Simulation summary

## PbHgS2 in Pmc21
r²SCAN+rVV10 results
remark: doubtful
directionally averaged hole effective mass (harmonic mean): 0.701 mₑ

## cubic YCu$_6$O$_8$Cl in Fm-3m
r²SCAN results
remark: metallic, and in good metals electrons carry most of the heat
ratio of bulk modulus to shear modulus: 2.87
longitudinal sound velocity: 6.51 km s⁻¹
shear sound velocity: 3.17 km s⁻¹
mean sound velocity v$_m$: 3.56 km s⁻¹
T$_D$: 462 K
κ$_{ph}$,min: 1.4 W m⁻¹ K⁻¹

## LaYMg4 in F-43m
r²SCAN results
calculated VBM–CBM gap: 0.0 eV

## hexagonal intermetallic Y$_3$NiPt$_2$In$_3$ in P-62m
r²SCAN results
calculated E$_g$^SOC: 0.00 eV

## monoclinic intermetallic Ru$_4$Rh$_2$Pt$_3$ in C2/m
r²SCAN results
worst-axis ρ$_{0λ}$: 8.26 ×10⁻¹⁶ Ω m²

## rhombohedral zirconium nitride Zr$_3$N in R-3c, point defect $\mathrm{V_{Zr}}^{×}$, cell size N$_{atoms}$ = 32
r²SCAN results
average outward relaxation of the first-neighbor shell around the defect: 0.072 angstrom
maximum atomic displacement in the host lattice: 0.138 angstrom

## CsH2F3 in P212121
r²SCAN results
ratio of bulk modulus to shear modulus: 2.73
longitudinal sound velocity: 2.17 km s⁻¹
shear sound velocity: 1.08 km s⁻¹
mean sound velocity v$_m$: 1.21 km s⁻¹
T$_D$: 143 K
κ$_{ph}$,min: 0.38 W m⁻¹ K⁻¹

## orthorhombic barium ruthenium iridium oxide Ba$_4$RuIr$_2$O$_{10}$ in Cmc2$_1$
r²SCAN results
spontaneous magnetization: 0.092 T

## tetragonal NaGaTe₂ in I4/mcm, No. 140
r²SCAN+rVV10 results
absolute value of the nuclear quadrupole coupling constant of gallium: 3.44 MHz
highest NQR transition frequency for Ga: 1.72 MHz
EFG V$_{zz}$ (Te): -35.0 ×10²¹ V/m²
electric field gradient asymmetry η at the tellurium nucleus: 0.48

## monoclinic sodium barium ruthenium fluoride Na$_2$BaRuF$_8$ in P2/m
r²SCAN results
electron DOS mass m$_{de}$: 30 mₑ
N$_C$ (300 K): 4.2e+21 cm^-3
separation between the lowest conduction band and the next one of the same spin: 0.04 eV
hole effective mass: 16 mₑ
density of states effective mass of holes: 16 mₑ
N$_v$ at 300 K: 1.6e+21 cm^-3

## tetragonal CuAl$_3$P$_2$Se$_2$ in P-4m2
r²SCAN results
root-mean-square displacement of Cu along one axis at 0 K: 0.053 angstrom
root-mean-square displacement of Al along one axis at 0 K: 0.052 angstrom
root-mean-square displacement of P along one axis at 0 K: 0.048 angstrom
root-mean-square displacement of Se along one axis at 0 K: 0.042 angstrom

## monoclinic K$_2$GeO$_2$S in C2/m
r²SCAN results
energy above the ground-state hull: 35 meV per atom
cohesive energy: 4.01 eV/atom
theoretical density: 2.76 g/cm3

## rhombohedral Ge$_3$Sn$_6$C in R3m
PET-OMAD-S (machine-learned potential) results
cell volume per atom: 27 Å^3/atom

## orthorhombic intermetallic LaRhPt in Imma
r²SCAN results
ε$_2$^inter(3 eV): 18
ε$_2$^inter(5 eV): 8.6

## tetragonal lanthanum nickel palladium nitride La$_2$NiPdN in P4/mmm
r²SCAN results
L* value: 76
CIELAB red-green coordinate a*: -1
CIELAB b*: 5
chroma C*: 6

## orthorhombic Sn$_4$Te$_3$Se(1 1 0) surface in Cmmm, outermost layer half a layer of Sn, subsurface 2 Te
r²SCAN+rVV10 results
workfunction: 4.0 eV

## Ca3Pd2Zn in Pnma
r²SCAN results
average volume of calcium atoms by Bader partitioning: 15.9 Å^3
average volume of palladium atoms by Bader partitioning: 38.5 Å^3
average volume of zinc atoms by Bader partitioning: 22.1 Å^3

## monoclinic bismuth indium sulfide BiInS$_3$ in P2$_1$/m
HSE06 + spin-orbit coupling results
intrinsic thermopower at 900 K with a scattering rate proportional to the density of states: -711 μV/K

## NaPaBrCl4 in C2/m
r²SCAN+rVV10 results
absolute value of the nuclear quadrupole coupling constant of bromine: 94.4 MHz
highest NQR transition frequency for Br: 48.5 MHz

## ScPd2In7 in I4/mmm
r²SCAN results
average volume of scandium atoms by Bader partitioning: 13.2 Å^3
average volume of palladium atoms by Bader partitioning: 21.6 Å^3
average volume of indium atoms by Bader partitioning: 23.5 Å^3

## tetragonal Hg$_2$PoTe in P4/mmm, uniaxially strained by +3% along [110]
LDA results
remark: doubtful
strain energy: 8.806 meV per atom

## monoclinic intermetallic LaAc$_2$ThBi$_4$ in P2/m
r²SCAN+rVV10 results
EFG V$_{zz}$ (La): 0.50 ×10²¹ V/m²
electric field gradient asymmetry η at the lanthanum nucleus: 0.07
absolute value of the nuclear quadrupole coupling constant of lanthanum: 2.49 MHz
highest NQR transition frequency for La: 0.533 MHz
EFG V$_{zz}$ (Th): -1.90 ×10²¹ V/m²
electric field gradient asymmetry η at the thorium nucleus: 0.20

## orthorhombic Si$_4$GeSn$_3$ in Pmm2
r²SCAN results
lowest zone-centre optic mode frequency (negative when imaginary): 68.90 cm⁻¹

## F-43m CdS(110) on F-43m ZnTe(110)
r²SCAN+rVV10 with HSE06 band edges results
VBM of the film relative to the substrate: -1.27 eV
CBM of the film relative to the substrate: -1.20 eV

## monoclinic iron carbonate (FeCO$_3$) in C2/c
r²SCAN+U results
paramagnetic Curie–Weiss temperature: -29 K
experimental value: FeCO3 (R-3c): Curie-Weiss temperature = -14 K (susceptibility fit above TN)

## orthorhombic intermetallic BaMg$_2$Sn in Cmcm
r²SCAN results
cell volume per atom: 30 Å^3/atom

## C6H8CdN10O4 in C2/c
r²SCAN+rVV10 results
EFG V$_{zz}$ (Cd): 7.72 ×10²¹ V/m²
electric field gradient asymmetry η at the cadmium nucleus: 0.64

## hexagonal diamond tin in P6$_3$/mmc
MS2 results
N(E) within ~0.2 eV of E$_F$: 0.040 states/eV per atom

## orthorhombic lanthanum chromium selenide LaCrSe$_3$ in Pnma
Boltzmann equation in r²SCAN results
wave-like tunneling fraction of the lattice thermal conductivity at 300 K calculated with r2SCAN: 5.97 %
average frequency-normalised phonon broadening at 300 K at the r2SCAN level: 1.0 %

## Gd(OH)2Cl in P21/m
r²SCAN results
energy above the ground-state hull: 0.0 meV per atom
cohesive energy: 4.88 eV/atom
theoretical density: 5.19 g/cm3

## tetragonal intermetallic Ru$_2$NbGa in P4/mmm
r²SCAN results
free-carrier plasma energy without interband screening: 3.86 eV
lowest principal unscreened plasma frequency: 2.20 eV
lowest plasmon excitation energy: 14.03 eV
solar-weighted absorptance of an optically thick sample: 45 %
luminous transmittance T$_{lum}$ for a 10 nm thin film: 12 %
hyperbolic bandwidth: 0.00 eV

## tetragonal strontium nickel silicide SrNiSi$_3$ in I4mm
r²SCAN results
L* value: 75
CIELAB red-green coordinate a*: 2
CIELAB b*: -6
chroma C*: 6